Calculated properties

MS-PBEl predicts that rhombohedral CsNa₂As (space group R-3m, rhombohedral) has a unit cell volume (hexagonal axes, Z = 3) of 438.9 Å³. PBEsol predicts that hexagonal K₅NaSe₃ (space group P-62m, hexagonal) has a cell volume V of 320.2 Å³ and a number of atoms in the cell of 9.